Calculated properties

Within r2SCAN+D3(BJ), ordered Zn₂AsI₀.₅Br₀.₅ (I4̄) is found to have a unit-cell volume (16 atoms) of 409.5 Å³ and a volume per atom of 25.60 Å³.